First-principles data

Compound	Symmetry	Method	Result
intermetallic LiHfRhSn	F-43m	M06-SX	conventional cell volume 260.2 Å³; number of formula units Z 4
PtPd2Te3Se3	R3	r2SCAN meta-GGA	unit-cell volume (hexagonal axes) 615.6 Å³; number of atoms in the cell 27